Calculated properties

| Compound | Space group | Case | Functional | Result |
|---|---|---|---|---|
| S3SrTe | P212121, No. 19 | - | r2SCAN+rVV10 | convex hull distance ΔE$_{hull}$ 0.0 meV atom⁻¹; energy of cohesion 3.77 eV atom⁻¹; volumetric mass density 4.14 g/cm^3; formation energy E$_f$ calculated with spin–orbit coupling (SOC) -1.028 eV atom⁻¹ |
| monoclinic Sr$_3$AsP | No. 14 | - | r2SCAN + SOC | valence-band spin splitting 0.00 meV; linear-in-k valence-band spin-splitting parameter 0.00 eV Å; conduction-band spin splitting Δ$_c$ 0.00 meV; spin-splitting parameter α of the conduction band 0.00 eV Å |
| tetragonal MgNiRh$_2$ | No. 123 | - | r²SCAN | absolute value of eQV_zz/h at the nickel nucleus 5.95 MHz; highest zero-field quadrupole resonance frequency of the Ni nuclei 2.98 MHz; V$_{zz}$(Rh) -1.24 ×10²¹ V/m²; Rh-site field-gradient asymmetry parameter 0.93 |
| orthorhombic La$_3$In$_2$ | No. 71 | biaxially strained by -2.4% in the (010) plane | WC | mean density of states in a window of roughly ±0.2 eV centred on E$_F$ 0.930 states/eV per atom |
| tetragonal TiNi$_9$Al$_2$ | No. 123 | - | r2SCAN + SOC | spin magnetisation 0.14 T |
| Al2GeSe | I-42d | electrons | r2SCAN + SOC | peak relaxation-time-normalized power factor at 300 K 6.9 ×10¹⁰ W/(m K² s); peak relaxation-time-normalized power factor at 600 K 21 ×10¹⁰ W/(m K² s); peak relaxation-time-normalized power factor at 900 K 45 ×10¹⁰ W/(m K² s) |
| 4H-silver | No. 194 | temperature: 300 K | r²SCAN | median free path ℓ of the phonons that carry heat 4.7 nm; median speed of heat-carrying phonons 1.6 km/s; median phonon lifetime (heat-carrying modes) 2.4 ps |
| La2Al3Sn | Pmm2 | - | r²SCAN | σ$_{abs}$/V for a small spherical nanoparticle in water at λ = 400–700 nm 15 μm²/μm³; σ$_{abs}$/V for a small spherical nanoparticle in water at λ = 700–1350 nm 3.8 μm²/μm³ |